1. Pt2SbS6 in C2/m: r2SCAN+rVV10 E<sub>exf</sub> 20.5 meV/Å², E<sub>exf</sub> 76 meV per atom, Fermi-level DOS of the isolated layer 0.32 per eV per atom, work function of the layer 4.99 eV, geometric thickness of one layer (without vdW radii) 2.94 angstrom
2. SbSe<sub>2</sub> in C2/m, monoclinic: r2SCAN+D3 E<sub>exf</sub> 22.7 meV/Å²
3. C4H5CdClN2O3 in P21/c: r2SCAN+rVV10 E<sub>exf</sub> 28.5 meV/Å², E<sub>exf</sub> 50 meV per atom, ionization potential of the 2D sheet 6.69 eV, electron affinity (EA) of a single layer 2.09 eV
4. HfFeI<sub>6</sub> in P-31c, trigonal: r2SCAN+rVV10 E<sub>exf</sub> 13.6 meV/Å²
5. Ca2CoSi in Fmm2: r2SCAN+rVV10 E<sub>exf</sub> 53.5 meV/Å², E<sub>exf</sub> 181 meV per atom, exfoliation energy for a more favorable stacking order 54.3 meV/Å², Fermi-level DOS of the isolated layer 0.88 per eV per atom, work function of the layer 3.05 eV
6. Na<sub>2</sub>SrP<sub>2</sub>S<sub>6</sub>·8H<sub>2</sub>O in C2/c, monoclinic: r2SCAN+rVV10 E<sub>exf</sub> 33.4 meV/Å², E<sub>exf</sub> 68 meV per atom, E<sub>exf</sub> (unrelaxed layer) 48.6 meV/Å², ionization potential of the 2D sheet 5.52 eV
7. β-PbO in Pbcm: vdW-DF3-opt2 E<sub>exf</sub> 18.1 meV/Å², IP of the freestanding monolayer 4.98 eV, total magnetic moment per area of an isolated single layer 0 μB per nm², calculated ΔE (lowest direct gap − fundamental gap, free-standing 1L) 0.05 eV, calculated bulk-to-monolayer band-gap widening 0.62 eV
8. C₅H₆AgN₃O₃ in #1: r2SCAN+rVV10 E<sub>exf</sub> 20.8 meV/Å², E<sub>exf</sub> 30 meV per atom, E<sub>exf</sub> (unrelaxed layer) 25.4 meV/Å², vacuum level difference between the two sides of the monolayer 0.14 eV, geometric thickness of one layer (without vdW radii) 7.15 angstrom
9. GaAgBa<sub>2</sub> in R3m, rhombohedral: r2SCAN+rVV10 E<sub>exf</sub> 25.5 meV/Å², E<sub>exf</sub> 123 meV per atom, Fermi-level DOS of the isolated layer 0.17 per eV per atom, single-layer band overlap 0.28 eV, work function of the layer 2.40 eV
10. MnZrSe4 in C2/m: r2SCAN+rVV10 E<sub>exf</sub> 19.9 meV/Å², E<sub>exf</sub> 77 meV per atom, Fermi-level DOS of the isolated layer 0.18 per eV per atom, single-layer band overlap 0.29 eV, work function of the layer 5.62 eV
11. SnInTe in R-3m, rhombohedral: r2SCAN+rVV10 E<sub>exf</sub> 14.9 meV/Å², E<sub>exf</sub> 43 meV per atom, exfoliation energy for a more favorable stacking order 15.4 meV/Å², ionization potential of the 2D sheet 4.88 eV